First-principles data

When a neutral Li vacancy in FrLiHgS2 (I-4m2) (25-atom cell, from the pure elements) is calculated with DFT-HSE06 (remark: doubtful: it includes the strain energy of another functional's geometry), the defect formation energy is 3.5 eV.
When a neutral Fe vacancy in Tm3FeSi3 (C2/m) (Fe-rich) is calculated with DFT-r2SCAN, the defect formation energy is 1.3 eV.